Simulation summary

perovskite europium manganite by PBE0 → Eu spin magnetic moment ms 5.88 μB, Mn spin magnetic moment ms 3.29 μB